{"compound": "ZrTiAs", "space_group": "I4/mmm", "method": "r²SCAN", "unit-cell volume (Z = 4) [Å³]": 212.4, "volume per atom [Å³]": 17.70}
{"compound": "MnNi5", "space_group": "P2/m", "method": "r²SCAN", "unit cell volume [Å³]": 132.7, "number of formula units Z": 2}
{"compound": "SnSi2", "space_group": "I41/amd", "method": "PET-OMat-S (machine-learned potential)", "unit cell volume (12 atoms) [Å³]": 301.0}
{"compound": "GeO", "space_group": "Fm-3m", "method": "r²SCAN", "unit cell volume [Å³]": 105.8, "number of formula units Z": 4, "volume per atom [Å³]": 13.23}